K3In3RhO8 (R-3m) by r2SCAN meta-GGA → electron effective mass in the ab plane 2.1 m_e, m_e* along c 5.3 m_e
TbAg3(CN)6·3H2O (P6_3/mcm) by r2SCAN+rVV10 → electron effective mass in the ab plane 0.35 m_e, m_e* along c 7.5 m_e
Rb3Ti3P7S25 (P6_3) by r2SCAN+rVV10 → electron effective mass in the ab plane 18 m_e, m_e* along c 2.5 m_e
Sn2SiSe4 (P2_1/c) by r2SCAN+rVV10 → electron effective mass at 25° from the normal to the bc plane 0.26 m_e, electron effective mass along [010] 0.50 m_e, electron effective mass at 2° from [10−1] 2.6 m_e
HoCdRhO4 (Imma) by r2SCAN meta-GGA → electron effective mass along [010] 0.42 m_e, m_e* along c 0.47 m_e, effective electron mass in the a direction 0.62 m_e
ordered Sr1.5Ca0.5MnO4 (P4mm) by r2SCAN+U → electron effective mass in the ab plane 0.29 m_e
PrPmV2O8 (I-4m2) by r2SCAN meta-GGA → electron effective mass in the ab plane 1.3 m_e, m_e* along c 0.96 m_e
Cs3MnCl5 (I4/mcm) by r2SCAN+U+rVV10 → electron effective mass in the ab plane 32 m_e, m_e* along c 20 m_e